Calculated properties

| Crystal | Symmetry | System | Method | SOC-included HSE06 gap of the input bands [eV] |
|---|---|---|---|---|
| PoSe2 | P-3m1 | temperature: 600, bands: hse06, carriers: holes, doping: 19 | r2SCAN's bands fitted to HSE06's (with spin-orbit coupling) | 0.16 |